Simulation summary

We ran r2SCAN, on the structure from r2SCAN, of the electrons alone, at long wavelengths on Na3Br3(ClO2)2 (space group C2/m, monoclinic) and found that its n (r²SCAN) is 1.734 and its birefringence calculated with r²SCAN is 0.390.

We ran r2SCAN, on the structure from r2SCAN, of the electrons alone, at long wavelengths on Tc13ZnSi21P (space group P-1, triclinic) and found that its n (r²SCAN) is 4.643 and its birefringence calculated with r²SCAN is 0.422.